First-principles data

| Compound | Symmetry | Case | Theory | Remark | Result | expt. |
|---|---|---|---|---|---|---|
| orthorhombic Cs2RhVS4 | Fddd | - | r2SCAN+rVV10 | - | hole mass (along a) 0.74 m_e; hole mass (along c) 6.7 m_e; hole mass (along b) 39 m_e | - |
| cubic BaCu3As3 | Pm-3n | - | r2SCAN meta-GGA | metallic, and in good metals electrons carry most of the heat | bulk over shear modulus 4.63; longitudinal sound speed 3.93 km/s; transverse sound speed 1.61 km/s; mean sound speed 1.82 km/s; Debye temperature 196 K; minimum lattice thermal conductivity 0.52 W/(m K) | - |
| tetragonal Zr3Ru5Si2 | P4/mbm | - | r2SCAN meta-GGA | - | permittivity at 633 nm (ε1) 16; permittivity at 633 nm (ε2) 26 | - |
| Zn0.25Cd0.75Se/GaP0.25Sb0.75 on InP(110) | - | - | HSE06 + spin-orbit coupling | this method failed a lab check: barrier for electrons | electron barrier from the first layer into the second 0.679 eV | - |
| rhombohedral CaZrN2 | R-3m | - | r2SCAN meta-GGA | - | vibrational free energy (50 K) 62 meV/atom; vibrational free energy (100 K) 61 meV/atom; vibrational free energy (200 K) 53 meV/atom; vibrational free energy (298 K) 38 meV/atom; vibrational free energy (600 K) -46 meV/atom; vibrational free energy (1000 K) -215 meV/atom | - |
| cubic ZrIrBi | F-43m | - | r2SCAN meta-GGA | - | highest phonon frequency 214 cm-1; highest longitudinal phonon frequency at gamma 201 cm-1; mean phonon frequency 139 cm-1; Debye temperature of the mean phonon frequency 267 K; widest phonon gap 20 cm-1; zero point energy 25.8 meV/atom | - |
| orthorhombic LaRh3GaB | Cmcm | - | r2SCAN meta-GGA | - | mean Bader basin volume (La) 21.3 Å³; mean Bader basin volume (Rh) 19.7 Å³; mean Bader basin volume (Ga) 14.8 Å³; mean Bader basin volume (B) 7.1 Å³ | - |
| rhombohedral BaMgAuZn(11-20) surface | R3m | 7.0 Å slab | mBEEF | - | theoretical band gap 0.00 eV | - |
| Si4C3Ge | Pmm2 | - | SevenNet-0 (machine-learned potential) | - | lowest optical phonon at the zone centre (negative if imaginary) 113.5 cm⁻¹ | - |
| monoclinic Ca2TaMoO6 | P21/m | - | r2SCAN+U | - | mean electron mass 2.60 electron masses | - |
| monoclinic Cs3CeY2Se6 | C2/m | - | r2SCAN+rVV10 | - | site moments (Ce) 1.01 μB | - |
| Ca3Zn3Ga2 | Cmcm | - | r2SCAN meta-GGA | - | resistivity times mean free path along worst axis 33.1 ×10⁻¹⁶ Ω m² | - |
| VCr3Al2C2 | P3m1 | - | r2SCAN + spin-orbit coupling | - | orbital moments (spins along [0.50 1 0.05], V) -0.005 μB | - |
| triclinic C12H12Br3N2Sb(001) surface | P-1 | outermost layer Br, subsurface 2 H | r2SCAN+rVV10 | - | outer atoms move out from slab middle (Br) -0.32 Å | - |
| rhombohedral Ba3CdIrO6 | R-3c | - | r2SCAN meta-GGA | - | field gradient Vzz (Ba) 9.78 ×10²¹ V/m²; field gradient's asymmetry (Ba) 0.82; quadrupole coupling size (Ba) 55.8 MHz; highest NQR line (Ba) 30.9 MHz; field gradient Vzz (Cd) -11.2 ×10²¹ V/m²; field gradient's asymmetry (Cd) 0.14 | - |
| orthorhombic Al2B3N4As | Imm2 | - | PET-OMAD-S (machine-learned potential) | - | bulk modulus 223 GPa | - |
| monoclinic palladium diselenide(110) surface | - | outermost layer half a plane of Pd, subsurface Se, from the bulk band edges | r2SCAN meta-GGA | - | surface electron affinity 5.05 eV | PdSe2 (Pbca): surface electron affinity = 4.35 eV (nanostructure, 10.5 nm thick nanosheet) |
| monoclinic CdGe5Br12 | C2/m | - | r2SCAN+rVV10 | - | field gradient Vzz (Cd) 0.45 ×10²¹ V/m²; field gradient's asymmetry (Cd) 0.02 | - |
| Cr3Si/Si(110), with segregated C | - | - | r2SCAN meta-GGA | - | interface energy 1.81 J/m² | - |
| C5H11MnNO6 | Cc | - | r2SCAN+U+rVV10 shifted to the HSE06 gap | - | refractive index at long wavelengths 1.56; electronic permittivity 2.43; refractive index at 589 nm 1.57; birefringence at long wavelengths 0.051; birefringence at 589 nm 0.053; Abbe number 56 | - |
| orthorhombic Sc8InAl2 | Immm | - | r2SCAN meta-GGA | - | nearest neighbours (Sc–Al) 2.90 Å; nearest neighbours (Sc–Sc) 3.01 Å; nearest neighbours (Sc–In) 3.08 Å | - |
| orthorhombic HfNb5 | Cmmm | - | r2SCAN meta-GGA | - | electrons per atom (filled shells, Hf 5d) 2.9; band centre from the Fermi level (filled shells, Hf 5d) -1.58 eV; electrons per atom (filled shells, Nb 4d) 4.3; band centre from the Fermi level (filled shells, Nb 4d) -1.64 eV | - |
| monoclinic Y4RuAl | C2/c | - | r2SCAN meta-GGA | - | states at the Fermi level 0.89 per eV per atom | - |
| cubic MgTiIrAl | F-43m | - | PET-OMat-S (machine-learned potential) | - | volume 15.3 Å³ per atom | - |